Computed values

Within r²SCAN+rVV10 with HSE06 band edges, a hexagonal CdSe (10-10)/orthorhombic SrCaGe (001) stack is found to have a valence band discontinuity ΔEv (positive if higher in CdSe) of -1.66 eV and a conduction band discontinuity ΔEc (positive if higher in CdSe) of -1.06 eV.
SrBi2Al2O7 (R32, rhombohedral) was studied in r²SCAN, where its average on-site IFC (Sr) equals 94 N/m, its average on-site IFC (Bi) equals 325 N/m, its average on-site IFC (Al) equals 453 N/m and its average on-site IFC (O) equals 231 N/m.
Within HSE06 + spin-orbit coupling, AuTe2Cl (Cmcm, orthorhombic) is found to have an intrinsic Seebeck coefficient at 600 K of 8 uV/K and an intrinsic Seebeck coefficient at 900 K of 2 uV/K.
Within r²SCAN shifted to the HSE06 gap, SnTc(PO4)2 (C2/m, monoclinic) is found to have a static index of refraction (electronic only) of 1.97, an ε∞ of 3.90, a 589 nm refractive index of 2.05, a Δn (long-wavelength limit) of 0.111, a birefringence (λ = 589 nm) of 0.147 and an Abbe number of 16.